First-principles data

rhombohedral WY6O12 (space group R-3, #148), H interstitial defect, defect formation energy minimized over growth conditions; r2SCAN with HSE06 band edges; formation energy with Fermi level in mid gap: 0.43 eV
monoclinic WScN3 (space group P21/m, #11), antisite W on the Sc sublattice, assuming phase equilibrium with the bulk decomposition products; r2SCAN with HSE06 band edges; formation energy with Fermi level in mid gap: 0.39 eV
tetragonal Cd3MgTe4 (space group I-42m, #121), antisite Cd on the Te sublattice, defect formation energy minimized over growth conditions; r2SCAN+rVV10 with HSE06 band edges (remark: further charges may be stable); formation energy with Fermi level in mid gap: 2.27 eV
tetragonal HgCuAgSiSe4 (space group I-4, #82), Cu vacancy, defect formation energy minimized over growth conditions; r2SCAN with HSE06 band edges; formation energy with Fermi level in mid gap: 0.32 eV